Simulation summary

Within r2SCAN + SOC, Cs$_{2}$RuBr$_{2}$Cl$_{4}$ (space group I4/mmm) is found to have a m$_{L}$(Ru) with spins along the a direction of 0.114 Bohr magnetons and a m$_{L}$(Br) with spins along the a direction of 0.000 Bohr magnetons. Within r2SCAN + SOC, ScFe2BC (space group Cmcm) is found to have an orbital magnetic moment of iron with spins along the b axis of 0.046 Bohr magnetons. Within r2SCAN + SOC, MoFeB2 (space group Amm2) is found to have an orbital magnetic moment of iron with spins along the b axis of 0.047 Bohr magnetons and a m$_{L}$(Fe) with spins along the a direction of 0.038 Bohr magnetons. Within r2SCAN + SOC, La$_{2}$YFe$_{9}$ (space group R$\bar{3}$m) is found to have a μ$_{orb}$ of La (spins ∥ c) of -0.016 Bohr magnetons.